crystal & space group & method & result \\
\hline
LiSiSe2 & P-1 & r2SCAN & unit cell volume 378.6 Å³; number of formula units Z 4 \\
ilmenite-type ZnGeO3 & R-3 & PBEsol & conventional cell volume (hexagonal axes, Z = 6) 297.3 Å³; volume per atom 9.908 Å³ \\
PtAgCu2 & P2/m & PBEsol & unit cell volume 55.33 Å³; number of formula units Z 1 \\
LiPN2 & I-42d & r2SCAN & cell volume V (16 atoms) 149.4 Å³ \\
RbNaI2O6 & Pm & PBEsol & volume of the conventional unit cell (10 atoms) 175.2 Å³; volume per atom 17.52 Å³ \\
RbInBiH & P3m1 & r2SCAN+rVV10 & unit cell volume 121.0 Å³; number of atoms in the cell 4 \\
ThFr2O3 & C2/m & r2SCAN & cell volume V 561.8 Å³; number of atoms in the cell 24; volume per atom 23.41 Å³ \\
Sn2Ag4S2TeSe3 & P1 & r2SCAN & cell volume V 329.5 Å³; number of atoms in the cell 12 \\
AlNi & R-3m & PET-OMat-S (machine-learned potential) & volume of the conventional unit cell (hexagonal axes, Z = 3) 72.10 Å³ \\
Fe32O35 & P1 & r2SCAN+U & unit cell volume (67 atoms) 702.8 Å³ \\
FeMnLi14O9 & P1 & PBE+U & conventional cell volume 240.0 Å³; number of formula units Z 1; volume per atom 9.600 Å³ \\
Al2HfN3 & P3m1 & r2SCAN & conventional cell volume (Z = 4) 262.1 Å³ \\
Zn12Y & I4/mmm & r2SCAN & unit cell volume (Z = 2) 393.6 Å³ \\
SnPb3O6 & R-3 & PBEsol & unit cell volume (hexagonal axes, Z = 3) 432.5 Å³; volume per atom 14.42 Å³ \\
Sn2CSi & R3m & LDA & cell volume V (hexagonal axes, Z = 6) 446.4 Å³; volume per atom 18.60 Å³ \\
C10H6S2 & P-1 & r2SCAN+D3(BJ) & unit cell volume (36 atoms) 399.6 Å³ \\
NaCu3O2 & R-3m & PBEsol & unit cell volume (hexagonal axes) 257.4 Å³; number of atoms in the cell 18 \\
InB4Sb5 & R3m & MACE-MPA-0 (machine-learned potential) & cell volume (hexagonal axes, Z = 3) 635.1 Å³ \\
SiGe & P63/mmc & r2SCAN & unit cell volume 71.43 Å³; number of formula units Z 2; volume per atom 17.86 Å³ \\
Au4Ga3 & Fmm2 & PBEsol & unit cell volume 476.5 Å³; number of atoms in the cell 28; volume per atom 17.02 Å³ \\
Zr3Ba4Te10 & I4/mmm & MACE-MPA-0 (machine-learned potential) & conventional cell volume (Z = 2) 1257 Å³ \\
CdSc2S4 & Fd-3m & LDA & unit cell volume (56 atoms) 1177 Å³; volume per atom 21.02 Å³ \\
Ga6Ge2SiS3 & I-42d & r2SCAN & cell volume V 1050 Å³; number of formula units Z 4 \\
Al3Ni3Zr2Y & Cm & PBE & unit-cell volume 603.3 Å³; number of formula units Z 4 \\
Co2Ni2SeS7 & P1 & r2SCAN & unit cell volume 181.1 Å³; number of formula units Z 1 \\
Ti2SSeTe2 & P3m1 & rVV10 & unit cell volume 147.5 Å³; number of formula units Z 1; volume per atom 24.59 Å³ \\
Nb2Ge & Pnma & r2SCAN & unit cell volume 205.4 Å³; number of formula units Z 4 \\
Sc2Si & P-62m & r2SCAN & cell volume V 183.1 Å³; number of atoms in the cell 9; volume per atom 20.34 Å³ \\
SrB2C2 & I4/mcm & HSE06 & unit-cell volume (20 atoms) 236.2 Å³; volume per atom 11.81 Å³ \\
Mo & Im-3m & PBEsol & unit cell volume (2 atoms) 30.69 Å³ \\
Zr7RhO16 & P1 & r2SCAN & cell volume (24 atoms) 273.8 Å³; volume per atom 11.41 Å³ \\
Al3In2GaN2As4 & Cm & PBEsol & cell volume (24 atoms) 471.5 Å³ \\